Calculated properties

Calculations on the InP0.3125As0.6875/Al0.0625In0.9375As interface, coherently strained to (001)-oriented InAs0.875P0.125 with HSE06 + spin-orbit coupling yield an electron barrier from InP0.3125As0.6875 into Al0.0625In0.9375As of -0.0577 eV, a hole barrier from InP0.3125As0.6875 into Al0.0625In0.9375As of -0.0627 eV, a computed bandgap of InP0.3125As0.6875 of 0.552 eV and a computed bandgap of Al0.0625In0.9375As of 0.431 eV. Calculations on substitutional iron on the copper site in WCu2O4 (P-1, no. 2) (2i site at (0.22, 0.7, 0.4), under the growth conditions most favorable for the defect) with r2SCAN with HSE06 band edges yield an E_f(q = +2, E_F = E_VBM) of 0.70 eV, an E_f(q = +1, E_F = E_VBM) of 0.43 eV, an E_f(q = 0, E_F = E_VBM) of 1.98 eV and an E_f(q = -1, E_F = E_VBM) of 4.28 eV. Calculations on a (110) slab of Zn4Pd5Pt4 (film thickness ~14 Å, plane indexed on the ordered lattice, Ni replacing the outermost Pt atoms) with PBEsol (remark: doubtful) yield a maximum site-projected spin moment of 0.484 μB. With PBEsol, we obtain for a (11-20)-oriented NiCoRhIr surface (R3m, no. 160) (thickness t = 7.9 Å) a surface energy γ of 2.86 J m-2. With PBEsol, we obtain for Zn3GaHf2 (R-3m, no. 166) an elastic modulus C33 of 219.7 GPa, an elastic modulus C44 of 79.78 GPa, an orientationally averaged unscreened plasma frequency of 3.957 eV, an unscreened plasma energy in the basal plane of 3.949 eV, an intraband plasma frequency ω_p (E ∥ c) of 3.973 eV and a direction-averaged resistivity scaling figure of merit (ρ_0λ) of 12.28 10⁻¹⁶ Ω m². Calculations on In3Au8 (C2/m, no. 12) with r2SCAN yield a total DOS at the Fermi energy calculated with SOC of 0.29 per eV per atom. Calculations on AlWGe (F222, no. 22) with r2SCAN yield a number of 5d electrons per tungsten atom in filled states of 5.3, a mean energy of the filled tungsten 5d states measured from the Fermi level of -2.70 eV, a number of 3p electrons per aluminum atom in filled states of 2.1, a mean energy of the filled aluminum 3p states measured from the Fermi level of -4.48 eV, a number of 4s electrons per germanium atom in filled states of 1.3 and a mean energy of the filled germanium 4s states measured from the Fermi level of -9.27 eV. Calculations on LaMgPd2Ge2 (P-3m1) with r2SCAN yield a reflection dip wavelength λ_dip of 580 nm and a reflectance R(λ_dip) of 35 %. With r2SCAN, we obtain for AlZrY2N (P4/mmm, no. 123) an E_form of -0.98 eV atom⁻¹. Calculations on the (10-10) surface of Ti2WO6 (P-31m) (ending in TiO2 over WO2) with r2SCAN yield a surface energy γ of 1.49 J m-2. With r2SCAN+U, we obtain for NbMnO3F (P21/m, no. 11) a mean-field ordering temperature of 12 K, a width of the magnon spectrum of 1.7 meV and a fastest spin-wave speed of 0.82 km s⁻¹. Measurements on CdCu2GeSe4 (I-42m) find a density of 5.45 g/cm³ (α, stannite type). With r2SCAN+rVV10, we obtain for stannite CdCu2GeSe4 a density of 5.73 g/cm3, a decomposition energy ΔE_d (compound minus competing phases) of 2 meV atom⁻¹ and a cohesive energy of 3.46 eV atom⁻¹. Calculations on Ag6RaF12 (R-3m, no. 166) with r2SCAN yield an electric field gradient (EFG) V_zz at silver nuclei of -5.40 ×10²¹ V/m², a quadrupole asymmetry parameter for silver of 0.74, an electric field gradient (EFG) V_zz at radium nuclei of 19.7 ×10²¹ V/m² and a quadrupole asymmetry parameter for radium of 0.01. With r2SCAN, we obtain for Cu4Au (I4/m) a plasma energy ħω_p of 8.04 eV, an rms Fermi velocity ⟨v_F²⟩^(1/2) of 10.6 ×10⁵ m/s, a ρ_0λ product of 8.24 ×10⁻¹⁶ Ω m², a lowest plasma frequency ω_p of 7.83 eV, a max. plasma freq. of 8.15 eV and a ρλ along the most favorable axis of 7.97 ×10⁻¹⁶ Ω m². Calculations on Ga on Hf's site next to Ti on Hf's site in HfZrO4 (Pc) (an ordered alloy) with HSE06 yield a (-/0) defect level above the top of the valence band of 0.95 eV, a (-/0) defect level below the bottom of the conduction band of 4.63 eV, a (2-/-) defect level above the top of the valence band of 3.95 eV, a (2-/-) defect level below the bottom of the conduction band of 1.63 eV, a (3-/2-) defect level above the top of the valence band of 5.18 eV and a (3-/2-) defect level below the bottom of the conduction band of 0.40 eV. Calculations on Be2Si2P3As (C2, no. 5) with r2SCAN yield a V/N of 17.2 A^3/atom. Experimentally, K2Si2O5 (phase not stated) has a formation enthalpy of -574.7 kcal/mol, or -2.769 eV/atom (single crystal, 298 K). Calculations on K2Si2O5 (Pbcn) with HSE06 yield an E_form of -2.60 eV atom⁻¹. With r2SCAN, we obtain for Pd2CoTe4 (C2/m, no. 12) a logarithmic volume derivative of the magnetic moment of 2.44 and a modulus of hydrostatic compression of 68.8 GPa. Calculations on Ga2Ag2SeS3 (C2, no. 5) (temp. 300 K) with r2SCAN yield a phonon frequency below which 50% of the heat is carried for a grain size of 100 nm of 39 cm^-1 and a phonon frequency below which 90% of the heat is carried for a grain size of 100 nm of 129 cm^-1. With r2SCAN and r2SCAN+rVV10, we obtain for HgK6Se4 (P63mc, no. 186) a low-frequency dielectric constant of 7.5. With r2SCAN+U, we obtain for Fr2LiMnO4 (Cmc21) an electric field gradient (EFG) V_zz at lithium nuclei of 0.11 ×10²¹ V/m², a quadrupole asymmetry parameter for lithium of 0.28, a Li quadrupolar coupling constant C_Q (absolute value) of 0.107 MHz, a Li NQR frequency ν_NQR (highest line) of 0.054 MHz, an electric field gradient (EFG) V_zz at manganese nuclei of -0.65 ×10²¹ V/m² and a quadrupole asymmetry parameter for manganese of 0.23. With r2SCAN, we obtain for InMg5Sb4 (Cm, no. 8) a V/N of 27.1 A^3/atom. Calculations on Mn2Tm (P63/mmc, no. 194) with r2SCAN yield a width of the hyperbolic frequency range of 0.00 eV and a mean imaginary part of the interband dielectric function from 800 to 2500 nm of 34. With r2SCAN+U+rVV10, we obtain for CoMoTeO6 (P21212) a magnetic moment per atom of 0.00 Bohr magnetons per atom.